DFT results

When alpha-germanium telluride is calculated with PET-OMat-S (machine-learned potential), the volume of the conventional unit cell (hexagonal axes) is 170.1 Å³ and the number of atoms in the cell is 6.
When InAl3O6 (R3, rhombohedral) is calculated with r²SCANh, the volume of the conventional unit cell (hexagonal axes) is 280.2 Å³, the number of formula units Z is 3 and the volume per atom is 9.340 Å³.
When AgSc(SeO4)2 (C2/m, monoclinic) is calculated with DFT-r2SCAN, the volume of the conventional unit cell is 352.8 Å³, the number of formula units Z is 2 and the volume per atom is 14.70 Å³.
When BaRhSi (Pnma) is calculated with optB86b-vdW, the volume of the conventional unit cell is 307.4 Å³ and the number of formula units Z is 4.
When In7CrSi4F24 (P-43m, cubic) is calculated with PBE0, the volume of the conventional unit cell (Z = 1) is 618.1 Å³ and the volume per atom is 17.17 Å³.
When δ-niobium nitride is calculated with DFT-r2SCAN, the volume of the conventional unit cell is 85.86 Å³ and the number of atoms in the cell is 8.
When TlMo6O17 (P-3m1, trigonal) is calculated with DFT-r2SCAN, the volume of the conventional unit cell (24 atoms) is 373.4 Å³.
When Ba2Ga2O5 (C2/m, monoclinic) is calculated with MACE-MPA-0 (machine-learned potential), the volume of the conventional unit cell is 282.8 Å³ and the number of atoms in the cell is 18.
When Mg2Ni3As (R-3m, rhombohedral) is calculated with MS-PBEl, the volume of the conventional unit cell (hexagonal axes) is 243.5 Å³ and the number of atoms in the cell is 18.
We ran DFT-PBEsol on Cs2SnGeCl6 (P4/mmm, tetragonal) and found that its volume of the conventional unit cell is 309.9 Å³ and its number of atoms in the cell is 10.
When rock-salt NbC (Fm-3m) is calculated with DFT-PBEsol, the volume of the conventional unit cell is 88.20 Å³ and the number of atoms in the cell is 8.
When lithium peroxide (P-6m2, hexagonal) is calculated with r²SCAN50, the volume of the conventional unit cell (4 atoms) is 31.47 Å³.
We ran r²SCAN+rVV10 on Ca2MnSe3 (Cmcm, orthorhombic) and found that its volume of the conventional unit cell is 599.3 Å³ and its number of formula units Z is 4.
We ran DFT-PBEsol on PdAu (R-3m, rhombohedral) and found that its volume of the conventional unit cell (hexagonal axes, Z = 3) is 94.43 Å³.
When LiTl2AlF6 (Fm-3m) is calculated with r²SCAN+rVV10, the volume of the conventional unit cell (40 atoms) is 527.2 Å³.
When Ba2ZrPbO6 (P4/mmm, tetragonal) is calculated with DFT-r2SCAN, the volume of the conventional unit cell (Z = 1) is 152.8 Å³ and the volume per atom is 15.28 Å³.
We ran DFT-r2SCAN on TiNbGe4 (F222, orthorhombic) and found that its volume of the conventional unit cell is 384.4 Å³ and its number of atoms in the cell is 24.
When FeCrO3 (R-3, rhombohedral) is calculated with r²SCAN+U, the volume of the conventional unit cell (hexagonal axes) is 298.2 Å³ and the number of formula units Z is 6.
We ran DFT-r2SCAN on Ru3Pt2 (P4/nmm, tetragonal) and found that its volume of the conventional unit cell (10 atoms) is 142.2 Å³ and its volume per atom is 14.22 Å³.
We ran DFT-HSE06 on Mg2Cd3S3Se2 (R3m) and found that its volume of the conventional unit cell (hexagonal axes) is 772.2 Å³ and its number of atoms in the cell is 30.
When Ni3Hg2Ga (P4/mmm, tetragonal) is calculated with DFT-PBE, the volume of the conventional unit cell is 88.14 Å³, the number of formula units Z is 1 and the volume per atom is 14.69 Å³.
When niobium oxytrifluoride (I4, tetragonal) is calculated with DFT-r2SCAN, the volume of the conventional unit cell (Z = 8) is 562.8 Å³ and the volume per atom is 14.07 Å³.
We ran DFT-r2SCAN on ZrVRu2 (P4/mmm) and found that its volume of the conventional unit cell is 61.32 Å³, its number of atoms in the cell is 4 and its volume per atom is 15.33 Å³.
When ordered Si0.5Ge0.5 (Pmma, orthorhombic) is calculated with DFT-PBEsol, the volume of the conventional unit cell is 85.12 Å³ and the number of atoms in the cell is 4.
When K2MoAgBr6 (Fm-3m, cubic) is calculated with DFT-PBEsol, the volume of the conventional unit cell is 1203 Å³ and the number of formula units Z is 4.
When LiZrNO (Pmmn, orthorhombic) is calculated with SevenNet-l3i5+D3(BJ) (machine-learned potential), the volume of the conventional unit cell is 86.37 Å³ and the number of formula units Z is 2.
When BaSrSi (F-43m, cubic) is calculated with MS2, the volume of the conventional unit cell (Z = 4) is 476.4 Å³.
When KYFeCl6 (P312) is calculated with DFT-PBEsol, the volume of the conventional unit cell (Z = 1) is 256.4 Å³.
When Ba2Mg6PdGa (R-3m, rhombohedral) is calculated with DFT-r2SCAN, the volume of the conventional unit cell (hexagonal axes) is 847.2 Å³ and the number of atoms in the cell is 30.
When Sr2BiBr (R-3m, rhombohedral) is calculated with DFT-PBEsol, the volume of the conventional unit cell (hexagonal axes) is 436.0 Å³, the number of atoms in the cell is 12 and the volume per atom is 36.33 Å³.
When Re3Tc (Pm-3m, cubic) is calculated with DFT-r2SCAN, the volume of the conventional unit cell (Z = 1) is 58.52 Å³.
When Tl3VSe4 (I-43m) is calculated with PET-MAD-S 1.6 (machine-learned potential), the volume of the conventional unit cell (16 atoms) is 481.5 Å³.